First-principles data

Task: estimate the LDA result for Sr2PdCu (R3m).
Answer: volume of the conventional unit cell (hexagonal axes) 357.0 Å³ and number of atoms in the cell 12

Task: estimate the r²SCAN+SOC result for Au2InBi2Sb (P-4m2).
Answer: volume of the conventional unit cell (6 atoms) 163.3 Å³ and volume per atom 27.22 Å³

Task: estimate the r2SCAN result for Sn2GeSi (R3m).
Answer: volume of the conventional unit cell (hexagonal axes) 337.2 Å³ and number of formula units Z 3

Q: What does HSE06 give for CaB2S4 (I4/m)?
A: The volume of the conventional unit cell (14 atoms) is 264.6 Å³.